Simulation summary

With EAM (force field), we obtain for the (100) face of Au3Cu7 (C2/m, no. 12) (6.6 Å thin film) a surface energy γ of 1.64 J/m^2.
With r²SCAN with HSE06 band edges, we obtain for a Zr vacancy in Fr2ZrW3O12 (C2, no. 5) a number of unpaired electrons in the -4 charge state of 0.00.
With r²SCAN, we obtain for the LaIr2/InGaP2(001) contact an interface energy E_int of -0.19 J/m^2.
With WC, we obtain for Pb3STe2 (P-3m1, no. 164) a V/N of 30.6 Å³ per atom.